Zr3Ba4O10 (I4/mmm)
functional: r2SCAN
energy above hull: 0.0 meV/atom
cohesive energy: 6.66 eV/atom
density: 6.10 g/cm³

C20H24N2O6 (P-1)
functional: r2SCAN+rVV10
energy above hull: 149 meV/atom
cohesive energy: 4.87 eV/atom
density: 1.46 g/cm³